Computed values

HSE06 hybrid DFT predicts that orthorhombic NiCaOS (#36) (remark: doubtful: it relaxed to a cell whose proportions differ from the given one's by over 8%) has a unit cell volume (16 atoms) of 254.3 Å³. r2SCAN meta-GGA gives Dy2Cr2C3 (C2/m) a unit cell volume (Z = 2) of 187.5 Å³. PET-OMAD-S (machine-learned potential) predicts that tetragonal Ga₂PN (#115) has a unit cell volume of 61.40 Å³, a number of atoms in the cell of 4 and a volume per atom of 15.35 Å³. SevenNet-0 (machine-learned potential) predicts that orthorhombic zirconium iridium silicide (ZrIrSi) (#62) has a unit cell volume (Z = 4) of 195.6 Å³ and a volume per atom of 16.30 Å³. HSE12 gives tetragonal yttrium nickel indium germanide (Y₂Ni₃InGe₄) (#115) a unit cell volume (Z = 1) of 169.6 Å³. DFT (PBEsol) predicts that tetragonal ordered Sc₀.₆₂₅Al₀.₃₇₅N (#99) has a unit cell volume (16 atoms) of 163.5 Å³ and a volume per atom of 10.22 Å³. DFT (PBEsol) gives triclinic ordered Zn₀.₅Cd₀.₅Bi₄ (#2) a unit cell volume of 322.5 Å³ and a number of atoms in the cell of 10. r2SCAN+rVV10 gives hexagonal lithium zinc silicide (Li₄Zn₃Si) (#187) a unit cell volume (8 atoms) of 128.2 Å³ and a volume per atom of 16.02 Å³. DFT (PBEsol) predicts that orthorhombic barium strontium niobium oxide (Ba₂SrNb₃O₉) (#65) has a unit cell volume of 399.5 Å³, a number of formula units Z of 2 and a volume per atom of 13.32 Å³. PET-OMat-S+D3(BJ) (machine-learned potential) gives monoclinic W₂S₃Se (#8) a unit cell volume of 218.9 Å³ and a number of formula units Z of 2. r2SCAN meta-GGA gives cubic intermetallic LiRuIn₂ (#225) a unit cell volume of 270.1 Å³ and a number of atoms in the cell of 16. PBE+D3(BJ) predicts that monoclinic zirconium tin sulfide (ZrSn₃S₈) (#10) has a unit cell volume of 268.4 Å³ and a number of atoms in the cell of 12. DFT-LDA predicts that trigonal intermetallic BaSr₂Bi₂ (#164) has a unit cell volume of 197.9 Å³ and a number of atoms in the cell of 5. DFT (PBEsol) predicts that trigonal hafnium zirconium titanium nitride (HfZr₃Ti₂N₆) (#164) has a unit cell volume (Z = 1) of 130.9 Å³. MACE-MPA-0+D3(BJ) (machine-learned potential) gives monoclinic YNa₂SbTe₄ (#10) a unit cell volume (8 atoms) of 241.3 Å³ and a volume per atom of 30.17 Å³. HISS predicts that Au5Pd (P4/mmm) has a unit cell volume (Z = 1) of 102.4 Å³.